{"compound": "TiZrHf2Te8", "space_group": "C2/m", "system": "two-dimensional (2D) nanosheet, 2 layers", "method": "rVV10", "cleavage energy [J/m²]": 0.45}
{"compound": "BiSbTe3", "space_group": "P21/m", "system": "two-dimensional (2D) nanosheet, 2 layers", "method": "PET-OMAD-S+D3(BJ) (machine-learned potential)", "cleavage energy [J/m²]": 0.76}
{"compound": "GeSSe", "space_group": "Pmm2", "system": "two-dimensional (2D) nanosheet, 3 layers", "method": "optB88-vdW", "cleavage energy [J/m²]": 0.38}
{"compound": "LuHCl", "space_group": "R-3m", "system": "two-dimensional (2D) nanosheet, 2 layers", "method": "optPBE-vdW", "cleavage energy [J/m²]": 0.29}
{"compound": "PtSnS2Se2", "space_group": "Cm", "system": "two-dimensional (2D) nanosheet, 1 layer", "method": "PET-MAD-S 1.6+D3(BJ) (machine-learned potential)", "cleavage energy [J/m²]": 0.35}
{"compound": "Ga2TeSe", "space_group": "P3m1", "system": "two-dimensional (2D) nanosheet, 3 layers", "method": "PET-OMat-S+D3(BJ) (machine-learned potential)", "cleavage energy [J/m²]": 0.31}
{"compound": "TiGeTe4", "space_group": "Cmc21", "system": "sheet, 1 layer", "method": "r²SCAN+D3(BJ)", "cleavage energy [J/m²]": 0.42}
{"compound": "Ge2PtSe2Te2", "space_group": "C2/m", "system": "two-dimensional (2D) nanosheet, 2 layers", "method": "HSE06+D3", "cleavage energy [J/m²]": 0.26}
{"compound": "Zr2VS4Te2", "space_group": "Cm", "system": "sheet, 2 layers", "method": "rVV10", "cleavage energy [J/m²]": 0.35}
{"compound": "niobium(IV) sulfide", "space_group": "P-6m2", "system": "two-dimensional (2D) nanosheet, 2 layers", "method": "rVV10", "cleavage energy [J/m²]": 0.46}
{"compound": "nickelous chloride", "space_group": "P63mc", "system": "two-dimensional (2D) nanosheet, 3 layers", "method": "rVV10", "cleavage energy [J/m²]": 0.31}
{"compound": "MoZnF6", "space_group": "C2/m", "system": "two-dimensional (2D) nanosheet, 2 layers", "method": "r²SCAN+rVV10", "cleavage energy [J/m²]": 0.32}